Computed values

Calculations on C30H22F10N2O4 [P-1] with r²SCAN+rVV10 yield a mean electron effective mass of 16.00 m_e.

Calculations on potassium hafnium chloride (K2HfCl8) [C2/m] with r²SCAN+rVV10 yield a mean electron effective mass of 2.90 m_e.

With r²SCAN+rVV10, we obtain for TbBr2Cl [C2/m] a mean electron effective mass of 1.30 m_e.

With r²SCAN+rVV10, we obtain for C15H6BrF4N [P-1] a mean electron effective mass of 2.50 m_e.

Calculations on GaNaPH [P63mc] with r2SCAN meta-GGA yield a mean electron effective mass of 0.32 m_e.

With DFT (PBEsol), we obtain for InNa2PS4 [I-42m] (remark: doubtful) a mean electron effective mass of 0.56 m_e.

With HSE06 + spin-orbit coupling, we obtain for CuIn2AsSe2 [I-4m2] a mean electron effective mass of 0.06 m_e.

With EV93, we obtain for In2AlGaTe6 [P1] a mean electron effective mass of 0.37 m_e.